Simulation summary

We ran rev-vdW-DF2 on CuZnGaO3 (P3m1) and found that its conventional cell volume (Z = 1) is 62.08 Å³ and its volume per atom is 10.35 Å³.